DFT results

- Mn2ZnGa2 (C2/m): r2SCAN main component V_zz of the EFG tensor at Mn -1.22 ×10²¹ V/m², η_Q(Mn) 0.29, unsigned quadrupole coupling constant (QCC) of Mn 9.75 MHz, highest zero-field quadrupole resonance frequency of the Mn nuclei 2.88 MHz, main component V_zz of the EFG tensor at Zn -8.16 ×10²¹ V/m², η_Q(Zn) 0.23
- BeO6P2 (P21/c): r2SCAN main component V_zz of the EFG tensor at Be 0.051 ×10²¹ V/m², η_Q(Be) 0.99, unsigned quadrupole coupling constant (QCC) of Be 0.065 MHz, highest zero-field quadrupole resonance frequency of the Be nuclei 0.037 MHz
- CaMnOSe (Pca21): r2SCAN main component V_zz of the EFG tensor at Se 5.29 ×10²¹ V/m², η_Q(Se) 0.33
- CaCu5-type LaCu5 (P6/mmm): r2SCAN main component V_zz of the EFG tensor at La 11.2 ×10²¹ V/m², η_Q(La) 0.00, unsigned quadrupole coupling constant (QCC) of La 55.7 MHz, highest zero-field quadrupole resonance frequency of the La nuclei 11.9 MHz
- GaI4LiTl2 (P2/m): r2SCAN+rVV10 main component V_zz of the EFG tensor at Li 0.01 ×10²¹ V/m², η_Q(Li) 0.04, unsigned quadrupole coupling constant (QCC) of Li 0.0098 MHz, highest zero-field quadrupole resonance frequency of the Li nuclei 0.0049 MHz, main component V_zz of the EFG tensor at Ga 0.45 ×10²¹ V/m², η_Q(Ga) 0.74
- Ni4O6Zn (Cmcm): r2SCAN+U main component V_zz of the EFG tensor at Zn 5.94 ×10²¹ V/m², η_Q(Zn) 0.48, unsigned quadrupole coupling constant (QCC) of Zn 17.5 MHz, highest zero-field quadrupole resonance frequency of the Zn nuclei 5.04 MHz
- ordered RaZr0.5Ti0.5O3 (Fm-3m): r2SCAN main component V_zz of the EFG tensor at Ra 0.00 ×10²¹ V/m², main component V_zz of the EFG tensor at Zr 0.00 ×10²¹ V/m², main component V_zz of the EFG tensor at Ti 0.00 ×10²¹ V/m², main component V_zz of the EFG tensor at O 1.84 ×10²¹ V/m², η_Q(O) 0.00, unsigned quadrupole coupling constant (QCC) of O 1.14 MHz
- N3Sr2V (Cmcm): r2SCAN main component V_zz of the EFG tensor at Sr -4.55 ×10²¹ V/m², η_Q(Sr) 0.95, unsigned quadrupole coupling constant (QCC) of Sr 33.5 MHz, highest zero-field quadrupole resonance frequency of the Sr nuclei 5.16 MHz, main component V_zz of the EFG tensor at V -5.29 ×10²¹ V/m², η_Q(V) 0.50
- AlO12P2STa (Cc): r2SCAN main component V_zz of the EFG tensor at Al 2.64 ×10²¹ V/m², η_Q(Al) 0.06, unsigned quadrupole coupling constant (QCC) of Al 9.36 MHz, highest zero-field quadrupole resonance frequency of the Al nuclei 2.81 MHz, main component V_zz of the EFG tensor at Ta -18.5 ×10²¹ V/m², η_Q(Ta) 0.54
- La2Cu3Zn5 (Ibam): r2SCAN main component V_zz of the EFG tensor at La 1.70 ×10²¹ V/m², η_Q(La) 0.48, unsigned quadrupole coupling constant (QCC) of La 8.45 MHz, highest zero-field quadrupole resonance frequency of the La nuclei 1.77 MHz
- AuKO2Rb2 (Pnnm): r2SCAN+rVV10 main component V_zz of the EFG tensor at Rb 7.89 ×10²¹ V/m², η_Q(Rb) 0.91, unsigned quadrupole coupling constant (QCC) of Rb 25.5 MHz, highest zero-field quadrupole resonance frequency of the Rb nuclei 14.4 MHz, main component V_zz of the EFG tensor at K 6.78 ×10²¹ V/m², η_Q(K) 0.36
- La2Co3 (Cmce): r2SCAN main component V_zz of the EFG tensor at La -13.0 ×10²¹ V/m², η_Q(La) 0.75, unsigned quadrupole coupling constant (QCC) of La 64.8 MHz, highest zero-field quadrupole resonance frequency of the La nuclei 13.1 MHz
- AlNb2Ni2 (Cmmm): r2SCAN main component V_zz of the EFG tensor at Nb 1.91 ×10²¹ V/m², η_Q(Nb) 0.15, unsigned quadrupole coupling constant (QCC) of Nb 14.8 MHz, highest zero-field quadrupole resonance frequency of the Nb nuclei 2.46 MHz, main component V_zz of the EFG tensor at Ni 2.43 ×10²¹ V/m², η_Q(Ni) 0.50
- K2Pb2Se2Te (C2/m): r2SCAN+rVV10 main component V_zz of the EFG tensor at K 2.01 ×10²¹ V/m², η_Q(K) 0.55, unsigned quadrupole coupling constant (QCC) of K 2.93 MHz, highest zero-field quadrupole resonance frequency of the K nuclei 1.54 MHz, main component V_zz of the EFG tensor at Pb 23.8 ×10²¹ V/m², η_Q(Pb) 0.48
- Ag2Cl8IrRb (P-1): r2SCAN+rVV10 main component V_zz of the EFG tensor at Rb -2.89 ×10²¹ V/m², η_Q(Rb) 0.36, unsigned quadrupole coupling constant (QCC) of Rb 9.34 MHz, highest zero-field quadrupole resonance frequency of the Rb nuclei 4.77 MHz
- Sc4AuSnO (Cmcm): r2SCAN main component V_zz of the EFG tensor at Sn -4.55 ×10²¹ V/m², η_Q(Sn) 0.16, main component V_zz of the EFG tensor at O 2.62 ×10²¹ V/m², η_Q(O) 0.07, unsigned quadrupole coupling constant (QCC) of O 1.62 MHz, highest zero-field quadrupole resonance frequency of the O nuclei 0.486 MHz